DFT results

G0W0@r2SCAN+U predicts that VIn3O6 (R-3, No. 148) (start: r²SCAN+U) has a splitting of the conduction edge between the spins by G0W0 from r2SCAN+U of 0.09 eV and a splitting of the valence edge between the spins by G0W0 from r2SCAN+U of 2.68 eV.